Simulation summary

According to r²SCAN, Ga6LaSc (#123) has an absorption of a small sphere in water (400 to 700 nm) of 11 μm²/μm³ and an absorption of a small sphere in water (700 to 1350 nm) of 3.4 μm²/μm³.

At the r²SCAN level, Ga2Ni3Sc (#191) shows an absorption of a small sphere in water (400 to 700 nm) of 19 μm²/μm³ and an absorption of a small sphere in water (700 to 1350 nm) of 5.2 μm²/μm³.

According to r²SCAN, Si3Sr2Zn5 (#99) has an absorption of a small sphere in water (400 to 700 nm) of 10 μm²/μm³ and an absorption of a small sphere in water (700 to 1350 nm) of 7.0 μm²/μm³.

According to r²SCAN, BaGa4Ir2Rh (#166) has an absorption of a small sphere in water (400 to 700 nm) of 18 μm²/μm³ and an absorption of a small sphere in water (700 to 1350 nm) of 6.0 μm²/μm³.